DFT results

1. PdSe2I6 (space group P-1): r2SCAN+rVV10 atomization energy per atom 2.14 eV/atom, calculated density 5.25 g cm⁻³, E_form (SOC) -0.078 eV/atom
2. U2AgNa2Se6 (space group C2/m, monoclinic): r2SCAN+rVV10 atomization energy per atom 4.31 eV/atom, calculated density 6.21 g cm⁻³, E_form (SOC) -1.260 eV/atom
3. In2AuSr8 (space group C2/m, monoclinic): r²SCAN atomization energy per atom 2.43 eV/atom, calculated density 4.28 g cm⁻³
4. AlCrV (space group I4mm, tetragonal): r²SCAN atomization energy per atom 4.13 eV/atom, calculated density 5.14 g cm⁻³
5. PdBa4As (space group P2/m, monoclinic): r2SCAN+rVV10 atomization energy per atom 3.44 eV/atom, calculated density 4.13 g cm⁻³
6. SeI2Cl (space group P1, triclinic): r2SCAN+rVV10 atomization energy per atom 1.84 eV/atom, calculated density 3.93 g cm⁻³, E_form (SOC) -0.115 eV/atom
7. CO2 (carbon dioxide) (space group P42/mnm, tetragonal), started as P42/mnm: AFQMC atomization energy per atom 5.688 eV/atom